1. film of Ta(110) on HfSiO₄(110): r2SCAN+rVV10 (remark: this method failed a lab check: work of separation) separation work 1.99 J/m²
2. YbZn2As2 (P-3m1), electrons: HSE06 with spin–orbit coupling Seebeck coefficient at 600 K and a carrier concentration of 1e+18 cm⁻³ -531 μV/K, Seebeck coefficient at 600 K and a carrier concentration of 1e+19 cm⁻³ -372 μV/K, Seebeck coefficient at 600 K and a carrier concentration of 1e+20 cm⁻³ -188 μV/K, Seebeck coefficient at 600 K and a carrier concentration of 1e+21 cm⁻³ -62 μV/K